DFT results

LaMgNi10 (Pmmm) was studied in r2SCAN, where its formation energy equals -0.10 eV atom⁻¹.
Ta4NiAl (P4/mcc) was studied in r2SCAN, where its formation energy equals -0.23 eV atom⁻¹.
Co3NiSn2 (P-3) was studied in r2SCAN, where its formation energy equals 0.02 eV atom⁻¹.
Within r²SCAN+rVV10, Sr3SnSe2S2 (Cm) is found to have a formation energy of -1.94 eV atom⁻¹.
CsRbEu2Bi2 (P4mm) was studied in r²SCAN+rVV10, where its formation energy equals -0.83 eV atom⁻¹.
Ca2PdZn3 (R-3m) was studied in r2SCAN, where its formation energy equals -0.44 eV atom⁻¹.
C12H28Cs2MgN12O22 (P-1) was studied in r²SCAN+rVV10, where its formation energy equals -0.97 eV atom⁻¹.
Ca2Au4Ga3Al (P-4m2) was studied in r2SCAN, where its formation energy equals -0.63 eV atom⁻¹.
Pb5Se4Te (I4/m) was studied in SOGGA, where its formation energy equals -0.46 eV atom⁻¹.
Within WC, SrZnSb (C2/m) (remark: doubtful: it includes the strain energy of another functional's geometry) is found to have a formation energy of -0.65 eV atom⁻¹.
W3Si2O13 (P1) was studied in r²SCAN+U, where its formation energy equals -2.47 eV atom⁻¹.
Within r²SCAN+rVV10, Po3Se4 (R-3m) is found to have a formation energy of 0.02 eV atom⁻¹.
Within LDA, CuAuNiSn2 (P3m1) is found to have a formation energy of -0.17 eV atom⁻¹.
Within LDA, In2GeS (I-42d) (remark: doubtful: it includes the strain energy of another functional's geometry) is found to have a formation energy of -0.24 eV atom⁻¹.
Within r²SCAN+U, Mo3O4 (I41/amd) is found to have a formation energy of -1.62 eV atom⁻¹.
Within r²SCAN+rVV10, LiSrPuTe3 (P21/m) is found to have a formation energy of -1.52 eV atom⁻¹.
Within MACE-MPA-0 (machine-learned potential), CoPd3Sn4 (P-3m1) is found to have a formation energy of -0.38 eV atom⁻¹.
Ra6Te5S (C2/m) was studied in r²SCAN+rVV10, where its formation energy equals -2.02 eV atom⁻¹.
Within HSE06, Hf5C2Ge2Sn (R3m) is found to have a formation energy of -0.08 eV atom⁻¹.
Ba2PdMoTe4 (P1) was studied in r2SCAN, where its formation energy equals -1.16 eV atom⁻¹.
YMnCo4 (I-4m2) was studied in r2SCAN, where its formation energy equals -0.12 eV atom⁻¹.
Within r²SCAN+rVV10, KNbS2 (P21/m) is found to have a formation energy of -1.37 eV atom⁻¹.
Within PBEsol, Cu2CdSnSe4 (Pmm2) is found to have a formation energy of -0.31 eV atom⁻¹.
Cs2AuCl (Fm-3m) was studied in r2SCAN, where its formation energy equals -1.28 eV atom⁻¹.
In8SnBi2 (Immm) was studied in r2SCAN, where its formation energy equals 0.04 eV atom⁻¹.
Within r2SCAN, Ti2CuBi3 (P-4m2) is found to have a formation energy of -0.04 eV atom⁻¹.
Within r2SCAN, ScZrFe (C2/m) is found to have a formation energy of 0.02 eV atom⁻¹.
Within HSE06, CsNa2P (R3m) is found to have a formation energy of -0.29 eV atom⁻¹.
Within r²SCAN-L, IrCoGe2Si2 (R-3m) (remark: doubtful: it includes the strain energy of another functional's geometry) is found to have a formation energy of -0.17 eV atom⁻¹.
CaLa2Zn6 (P6/mmm) was studied in r2SCAN, where its formation energy equals -0.35 eV atom⁻¹.
Li2Pd2H (P4/mmm) was studied in r2SCAN, where its formation energy equals -0.39 eV atom⁻¹.
Within r²SCAN+rVV10, GaSiO3 (P21) is found to have a formation energy of -2.44 eV atom⁻¹.